InGa [P4/mmm, No. 123], on the lattice of InSn
functional: LDA
average DOS within approximately ±0.2 eV of the Fermi level: 0.475 states/eV per atom

C$_{20}$H$_{14}$ClNO$_{3}$ [P$\bar{1}$, No. 2]
functional: r²SCAN+rVV10
average Bader volume of C: 9.9 Å^3
average Bader volume of H: 6.1 Å^3
average Bader volume of O: 16.3 Å^3
average Bader volume of N: 13.3 Å^3
average Bader volume of Cl: 31.0 Å^3

I4/mmm In(001) on I41md NbAs(001)
functional: r²SCAN+rVV10
closest atomic contact across the interface: 2.90 Å

ZrMn$_{12}$ [C2, No. 5]
functional: r2SCAN
elastic stiffness constant C$_{46}$: -2.8 GPa

RbSn$_{2}$MoF$_{8}$ [P$\bar{1}$, No. 2]
functional: r²SCAN+U
heat of formation: -2.63 eV atom⁻¹

Cu$_{2}$ZnGeTe$_{2}$S$_{2}$ [C2, No. 5]
functional: r²SCAN + spin-orbit coupling
remark: The undoped crystal's own electrons and holes change the coefficient by 10 μV/K or more up to 10¹⁹ per cm³ at 600 K and up to 10²⁰ at 900 K, and the second set's often at heavier doping and lower temperature too. Those values, of which some even have their sign reversed, hang on the gap, and on giving electrons and holes the same relaxation time. r2SCAN usually makes a gap too narrow. HSE06 gives these bands a gap of 0.93 eV
intrinsic S(300 K) along the σ$_{max}$ axis: -378 uV/K
intrinsic S(600 K) along the σ$_{max}$ axis: -219 uV/K
intrinsic S(900 K) along the σ$_{max}$ axis: -140 uV/K
intrinsic thermopower along the second most conductive direction at 300 K: -422 uV/K
intrinsic thermopower along the second most conductive direction at 600 K: -180 uV/K
intrinsic thermopower along the second most conductive direction at 900 K: -113 uV/K

C10H16N2S4 [P-1]
functional: r²SCAN+rVV10
mean atomic volume: 10.0 Å³ per atom

LiMg$_{5}$Ni$_{2}$O$_{8}$ [Immm, No. 71], double counting: following, bands: r2scan, kelvin: 600
functional: r²SCAN+DMFT at 600 K
proportion of states on the magnetic ions at the poorer edge of the DMFT band gap, defined as 0 if the gap is absent or set by a broad band: 50 %

Rb$_{5}$F$_{6}$ [C2/m, No. 12]
functional: r2SCAN
average partial charge on rubidium by Bader partitioning: 0.90 e
average partial charge on fluorine by Bader partitioning: -0.75 e

ZrMnNiAl5 [I4mm]
functional: r²SCAN + spin-orbit coupling
Ni orbital moment for magnetization along the c axis: 0.013 μ_B
μ$_{orb}$ of Ni (spins ∥ a): 0.017 μ_B

CsTiSnCl$_{6}$ [C2, No. 5]
functional: r²SCAN+U+rVV10 shifted to the HSE06 gap
refractive index at 589 nm approximately along c*: 1.82
RI at 589 nm (along b): 1.84
refractive index n at 9° from [100] (λ = 589 nm): 1.99

LaRh2IrAl4 [R-3m]
functional: r2SCAN
mean atomic volume: 17.5 Å³ per atom

Tb$_{2}$B$_{2}$C$_{3}$ [Cmmm, No. 65]
functional: r2SCAN
mean atomic volume: 11.8 Å³ per atom

Tm$_{3}$PbC (110) surface [Pm$\bar{3}$m, No. 221]
functional: r2SCAN
E$_{vac}$ − E$_{F}$: 2.91 eV

La$_{2}$CoGaO$_{6}$ (11$\bar{2}$0) surface [R$\bar{3}$, No. 148]
functional: r²SCAN+rVV10
semilocal electron affinity χ = E$_{vac}$ − E$_{C}$: 4.22 eV
surface semilocal ionization energy: 5.74 eV

Co5Ga3 [Cmmm], (001) surface, ending in Co2Ga2 over Co3Ga and, on the other side, ending in Co3Ga over Co2Ga2
functional: r2SCAN
mean specific surface energy: 1.83 J/m^2
average tensile surface stress (τ$_{11}$ + τ$_{22}$)/2: 2.4 N/m